Computed values

According to DFT (r2SCAN), LiTiAu<sub>6</sub> intermetallic (Fm-3m, no. 225) has a net moment of 2.11 μB per formula unit.
At the DFT (r2SCAN) level, niobium oxide (Nb<sub>4</sub>O<sub>5</sub>) (P4<sub>2</sub>/nmc, no. 137) shows a net moment of 0.00 μB per formula unit.
At the DFT (r2SCAN) level, lanthanum palladium sulfide (LaPd<sub>3</sub>S<sub>4</sub>) (Pm-3n, no. 223) shows a net moment of 0.00 μB per formula unit.
According to DFT (PBE), Ba2PtAu (Amm2) has a net moment of 0.00 μB per formula unit.